Computed values

## zinc-blende boron monophosphide
LAK results
unit cell volume (8 atoms): 94.64 Å³

## berthierite (FeSb2S4)
BLYP results
remark: it relaxed far from the starting structure
unit cell volume: 1108 Å³
number of atoms in the cell: 28

## monoclinic Sr5Nb16O32 (#5)
r²SCAN results
unit cell volume: 1527 Å³
number of formula units Z: 2

## cubic dicesium telluride (#225)
LDA results
unit cell volume (Z = 4): 635.9 Å³